Calculated properties

compound  space group  case  functional  remark  result  observed
(101)-oriented monoclinic CuGe$_2$P$_3$ surface  Cc  -  DFT-r2SCAN  -  surface energy per unit area 0.89 J/m²  -
monoclinic K$_2$InNpCl$_6$  C2/m  -  r2SCAN+rVV10  -  NN Np–Cl separation 2.73 Å; NN In–Cl separation 3.05 Å; NN K–Cl separation 3.11 Å  -
Y2HfInN  P4/mmm  -  DFT-r2SCAN  -  plasma frequency 3.33 eV; Fermi-surface rms average of v$_F$ 4.16 ×10⁵ m/s; product of resistivity and mean free path 19.5 ×10⁻¹⁶ Ω m²; minimum plasma energy ħω_p 3.13 eV; largest principal value of ω$_p$ 3.43 eV; ρ$_{0λ}$ along the best axis 19.0 ×10⁻¹⁶ Ω m²  -
tetragonal PtAlCrO$_6$  P4$_2$nm  -  DFT-r2SCAN  -  first moment of the normalized phonon density of states 442 cm-1; T$_D$ derived from the average phonon frequency 847 K; largest gap in the vibrational density of states (VDOS) 33 cm-1; phonon zero-point energy E$_{ZP}$ 82.2 meV/atom; constant-volume specific heat capacity at 298 K 0.416 J g⁻¹ K⁻¹  -
orthorhombic Ag$_2$GeTe$_3$  Cmc2$_1$  free holes  r2SCAN + spin-orbit coupling  The undoped crystal's own electrons and holes change the coefficient by 10 μV/K or more up to 10¹⁸ per cm³ at 300 K, up to 10¹⁹ at 600 K and up to 10²⁰ at 900 K, and the second set's often at heavier doping and lower temperature too. Those values, of which some even have their sign reversed, hang on the gap, and on giving electrons and holes the same relaxation time. r2SCAN usually makes a gap too narrow. HSE06 gives these bands a gap of 0.44 eV  thermopower S with 1e+18 carriers/cm³ at 900 K 0 μV/K; thermopower S with 1e+19 carriers/cm³ at 900 K 37 μV/K; thermopower S with 1e+20 carriers/cm³ at 900 K 189 μV/K; thermopower S with 1e+21 carriers/cm³ at 900 K 97 μV/K  -
monoclinic Na$_2$LiTaO$_4$  Cm  -  DFT-PBEsol  doubtful: the cell and its end members may not have kept one structure  ΔH$_{mix}$ relative to Li$_3$TaO$_4$ (C2/m) and Na$_3$TaO$_4$ (C2/m) 23.82 meV/atom  -
orthorhombic VW$_4$Mo$_3$  Immm  -  DFT-r2SCAN  -  reflectivity at 450 nm 56 %; reflectivity at 550 nm 55 %; reflectivity at 633 nm 60 %; reflectivity at 650 nm 60 %  -
orthorhombic Mg$_5$Zn  Amm2  -  DFT-r2SCAN  -  cell length a 4.960 Å; b 3.169 Å; c 15.86 Å; mass per unit volume 2.489 g cm⁻³; average distance from each atom to its closest neighbor 3.002 Å; d$_{min}$(Mg–first shell) 2.962 Å  -
rock-salt BaO  Fm$\bar{3}$m  -  DD-PBE0  -  calculated band gap E$_g$ 3.94 eV  band gap = 3.9 eV
tetragonal FeCo$_4$AgGa$_2$  P4/mmm  -  PBEsol+DMFT  -  largest persistent d-electron local moment in the paramagnet 2.471 Bohr magnetons; largest instantaneous d-electron local moment 2.707 Bohr magnetons  -
monoclinic C$_6$H$_3$Cl$_2$OTl  P2$_1$/c  -  r2SCAN+rVV10  -  energy above the convex hull 339 meV/atom; crystal binding energy relative to isolated atoms 4.92 eV atom⁻¹; mass per unit volume 3.34 g cm⁻³; ΔE$_f$ with SOC -0.208 eV atom⁻¹  -
cubic Ti$_3$Mg  Pm$\bar{3}$m  -  DFT-r2SCAN  -  lowest zone-center optical phonon frequency (negative if imaginary) 169.3 cm-1  -
tetragonal Li$_5$La$_5$Si$_4$N$_{12}$  P$\bar{4}$b2  -  DFT-r2SCAN  -  electron DOS effective mass 2.5 m_e; effective DOS N$_c$ (T = 300 K) 1e+20 per cm³; energy separation to the next conduction band 0.00 eV; effective mass of a hole (m*$_h$) 8.7 m_e; hole density-of-states effective mass 7.5 m_e; N$_V$ (300 K) 5.1e+20 per cm³  -
orthorhombic SbInO$_3$  Pnma  -  DFT-HSE06  -  calculated band gap E$_g$ 2.87 eV  -
C12H10CuIN6  P-1  -  r2SCAN+rVV10  -  electron effective mass m* 3.60 m_e  -
cubic Li$_2$ScGa  F$\bar{4}$3m  -  DFT-r2SCAN  -  heat of formation -0.31 eV atom⁻¹  -
NASICON-type RbSn$_2$(PO$_4$)$_3$  -  point defect N$_{O}$, site 18f at 0.09 0.86 0.7  r2SCAN with HSE06 band edges  -  donor level (+/0) above E$_v$ 1.39 eV; donor level (+/0) below E$_c$ 4.31 eV; acceptor level (0/-) above E$_v$ 3.16 eV; acceptor level (0/-) below E$_c$ 2.54 eV  -
Li3NbO4  Pmn21  -  DFT-r2SCAN  -  refractive index n$_a$ (E ∥ a) 1.748; refractive index n$_b$ (E ∥ b) 1.724; refractive index for light polarized along the c axis 1.785  -
Ta2Pd9Cu  P4/mmm  -  DFT-r2SCAN  -  DOS(E$_F$) 0.25 per eV per atom  -
orthorhombic La$_3$AlS$_6$  Cmc2$_1$  -  r2SCAN and r2SCAN+rVV10  signs depend on the cell's orientation  r33 (electronic contribution) 0.76 pm/V; r23 (electronic contribution) -0.41 pm/V; r13 (electronic contribution) -0.51 pm/V; r51 (electronic contribution) -0.50 pm/V; r42 (electronic contribution) -0.39 pm/V  -
tetragonal CaMg$_3$SiN$_4$  I4$_1$/a  point defect P$_{Si}$  r2SCAN with HSE06 band edges  -  300 K emission peak width (FWHM) for capture of a VBM hole by the 0 charge state 0.65 eV  -
monoclinic TlBSe$_2$S  Cc  -  r2SCAN+rVV10  -  volume 22.9 Å³/atom  -
PbMgI4  C2/m  -  r2SCAN+rVV10  -  electron effective mass m* 0.47 m_e  -
BiZn2IrO8  Cmmm  -  DFT-r2SCAN  -  elastic modulus c$_{44}$ 72.0 GPa; elastic modulus c$_{55}$ 49.5 GPa; elastic modulus c$_{66}$ 23.7 GPa  -